Calculated properties

According to r2SCAN+rVV10, R3c BiFeO3(11-20) on P-3m1 BaMg2Sb2(10-11) has a shortest interfacial contact distance of 1.93 Å.
At the r2SCAN+rVV10 level, Th(C2O4)2·4H2O (No. 15) shows a m*h (∥ [101]) of 2.7 m_0.
According to r²SCAN, Cu2NaRbF6 (No. 123) has a formation energy per atom of -2.29 eV per atom.
According to r²SCAN, Ir2RuMg8 (No. 71) has a L* of 81, an a* of -2, a CIE 1976 b* coordinate of 2 and a CIELAB chroma of 3.
At the r2SCAN + SOC level, VLaOTe2 (No. 12) shows a spin magnetisation of 0.22 T.
According to rev-vdW-DF2, TeSe2 (C2) has an average volume per atom of 27.6 Å³ per atom.
At the r²SCAN level, GaCoFe (No. 107) shows a minimum iron–cobalt bond distance d_min of 2.43 Å and a minimum cobalt–gallium bond distance d_min of 2.53 Å.
At the GGA-PBEsol level, HgBe2S2Se (R3m) shows a lowest zone-center optical phonon frequency (negative if imaginary) of 34.16 1/cm.
At the HSE level, Ti3O5F (No. 2) shows a high-frequency dielectric constant of 5.16, a refraction index of 2.27, a birefringence of 0.320, an optical reflectivity at photon energies below Eg of 0.151 and an electronic part of the polarisability (αel) of 13.6 Å³ per formula unit.
According to HSE, a vacancy on the N site (V_N) in glassy Si4N2O5 (remark: this method missed its lab check in oxides; a learned potential made the glass; HSE06 spreads holes too much in silica) has a σ of the vertical level E − EV over sites, q = +2 → +1 of 1.85 eV, a σ of the vertical level E − EV over sites, q = 0 → +1 of 0.67 eV, a σ of the vertical level E − EV over sites, q = 0 → -1 of 0.26 eV and a σ of the vertical level E − EV over sites, q = -1 → 0 of 0.52 eV.
According to r2SCAN+rVV10, SbSe2 (Cmc21) has a formation energy per atom of -0.23 eV per atom.
At the r²SCAN level, SnPt6Rh (No. 123) shows a mean Bader effective charge QB of Rh of 0.33 e, a mean Bader effective charge QB of Pt of -0.26 e and a mean Bader effective charge QB of Sn of 1.24 e.
According to PET-OMat-S (machine-learned potential), Bi2La8Te4SeS (No. 12) has a compression modulus of 55 GPa.
At the GGA-PBEsol level, Na9NTe3 (No. 221) shows a lattice parameter a of 6.912 Å, a density of 3.036 g/cm3 and a mean NN distance of 2.750 Å.
According to GGA-PBEsol, Sn2GeSi (No. 12) has a DOS near EF (about ±0.4 eV) of 0.172 states/eV per atom.
According to r2SCAN shifted to the HSE06 gap, Pu2SrCs2O7 (No. 139) has a RI at 589 nm (polarization ⊥ c) of 2.11 and a c-axis refractive index at 589 nm of 2.14.
According to r²SCAN, Ca2InSnN (P4/mmm) has an unscreened plasma frequency of 3.77 eV, an rms Fermi velocity ⟨v_F²⟩^(1/2) of 6.29 ×10⁵ m/s, a ρλ of 24.4 ×10⁻¹⁶ Ω m², a smallest principal plasma frequency of 3.56 eV, an ωp,max of 4.15 eV and a ρ × λ (best axis) of 20.4 ×10⁻¹⁶ Ω m².
At the HSE level, HgAg4Cl8 (No. 2) shows a largest absolute integrated magnetization in any Ag atomic sphere of 0.41 μ_B and a largest absolute integrated magnetization in any Cl atomic sphere of 0.25 μ_B.
At the r²SCAN level, Cu2AgPS4 (No. 121) (T = 300 K) shows a median mean free path of heat carriers of 11 nm, a median phonon group velocity (heat-carrying modes) of 1.9 km/s and a median lifetime of heat-carrying phonons of 5.7 ps.
At the r²SCAN level, BiGaPt6 (No. 123) shows an elastic stiffness constant C11 of 240 GPa, an elastic stiffness constant C12 of 183 GPa, an elastic stiffness constant C13 of 183 GPa, an elastic stiffness constant C33 of 249 GPa, an elastic stiffness constant C44 of 55.1 GPa and an elastic stiffness constant C66 of 44.5 GPa.
According to r2SCAN + SOC, n-type carriers in ThSe2 (No. 62) (remark: The undoped crystal's own electrons and holes change the coefficient by 10 μV/K or more up to 10¹⁸ per cm³ at 900 K, and the second set's often at heavier doping and lower temperature too. Those values hang on the gap, and on giving electrons and holes the same relaxation time. r2SCAN usually makes a gap too narrow. HSE06 gives these bands a gap of 1.03 eV) has a thermopower S with 1e+18 carriers/cm³ at room temperature of -464 μV K⁻¹, a thermopower S with 1e+19 carriers/cm³ at room temperature of -268 μV K⁻¹, a thermopower S with 1e+20 carriers/cm³ at room temperature of -98 μV K⁻¹ and a thermopower S with 1e+21 carriers/cm³ at room temperature of -19 μV K⁻¹.
According to r2SCAN with HSE06 band edges, a vacancy on the P sublattice (V_P) in Sn2Ag3Ge3P6 (No. 217) (at the chemical potential limit most favorable to the defect) has an E_form (EF at midgap) of 1.26 eV.
At the DD-r2SCANH level, ZrHfN2O (No. 107) (uniaxial [110] strain of +0.5%) shows a calculated energy band gap of 3.34 eV.
At the r²SCAN level, La2IrCu2 (C2/m) shows an interband imaginary permittivity ε″ at 0.5 eV of 65, an interband imaginary permittivity ε″ at 0.75 eV of 45, an interband imaginary permittivity ε″ at 1 eV of 31, an interband imaginary permittivity ε″ at 1.25 eV of 26, an interband imaginary permittivity ε″ at 1.5 eV of 23 and an interband imaginary permittivity ε″ at 2 eV of 18.